Simulation summary

When C6H8Cl2N2O2Zn (No. 7) is calculated with r2SCAN+rVV10, the me* along b is 8.4 m0, the me* (25° from [101]) is 11 m0 and the me* (14° from [10−1]) is 17 m0.

When K8CaSe6 (No. 121) is calculated with r2SCAN+rVV10, the Ca 3d partial density of states at the Fermi level per eV per Ca atom is 0.079 and the Se 4p partial density of states at the Fermi level per eV per Se atom is 0.66.

When hole transport in Cs2AgBiCl6 double perovskite is calculated with HSE06 with spin–orbit coupling, the Seebeck coefficient at 300 K and a carrier concentration of 1e+18 cm⁻³ is 511 uV/K, the Seebeck coefficient at 300 K and a carrier concentration of 1e+19 cm⁻³ is 316 uV/K, the Seebeck coefficient at 300 K and a carrier concentration of 1e+20 cm⁻³ is 146 uV/K and the Seebeck coefficient at 300 K and a carrier concentration of 1e+21 cm⁻³ is 30 uV/K.

We ran DFT-r2SCAN on Y3AlC3 (No. 51) and found that its electron-phonon resistivity at 300 K is 34.0 uOhm cm.